Computed values

TaV2Ga2 (space group P4/mbm); r2SCAN; modulus of the vanadium nuclear quadrupole coupling e²Qq/h: 3.01 MHz; highest-frequency V NQR line: 0.609 MHz; electric field gradient Vzz at Ga: 4.32 ×10²¹ V/m²; electric field gradient asymmetry η at the gallium nucleus: 0.94; modulus of the gallium nuclear quadrupole coupling e²Qq/h: 17.9 MHz; highest-frequency Ga NQR line: 10.2 MHz